## RbHTe (space group P4mm, No. 99)
r²SCAN results
net moment: 0.00 μB/formula unit

## LiLaSnGe (space group Cmcm, No. 63)
r²SCAN results
net moment: 0.00 μB/formula unit